First-principles data

| formula | symmetry | theory | result |
|---|---|---|---|
| Rb2HgZn2Se4 | C2/m, No. 12 | r2SCAN+rVV10 shifted to the HSE06 gap | RI (long-wavelength limit) 2.39; high-frequency dielectric constant ε∞ 5.73; refractive index n (λ = 589 nm) 2.60; long-wavelength Δn 0.195; refractive-index anisotropy at 589 nm 0.265; lowest photon energy with direct absorption coefficient α_dir ≥ 1 μm⁻¹ 2.43 eV |
| Na3Li(CO3)2 | C2/m | r2SCAN shifted to the HSE06 gap | RI (long-wavelength limit) 1.55; high-frequency dielectric constant ε∞ 2.39; refractive index n (λ = 589 nm) 1.56; long-wavelength Δn 0.162; refractive-index anisotropy at 589 nm 0.170; Abbe no. 65 |